Computed values

compound, symmetry, functional, result
BeCdGe2As4, I-4, ensemble Monte Carlo (on r2SCAN's valleys corrected by HSE06), drop in electron drift velocity from its peak to its value at twice the peak field 14 %; peak electron drift velocity 1.00 10⁷ cm/s; electric field to reach 90% of the maximum electron drift velocity 12 kV/cm; electron mobility parallel to the electric field (Monte Carlo) 1400 cm2/V·s; average electron energy at 100 kV/cm 0.421 eV; average electron velocity over the first 50 nm at 100 kV/cm 1.77 10⁷ cm/s
CsSb2S4, "P-1, #2", ensemble Monte Carlo (on r2SCAN's valleys corrected by HSE06), drop in electron drift velocity from its peak to its value at twice the peak field 19 %; peak electron drift velocity 0.83 10⁷ cm/s; electric field to reach 90% of the maximum electron drift velocity 270 kV/cm; electron mobility parallel to the electric field (Monte Carlo) 38 cm2/V·s; average electron energy at 20 kV/cm 0.041 eV; average electron velocity over the first 50 nm at 20 kV/cm 0.07 10⁷ cm/s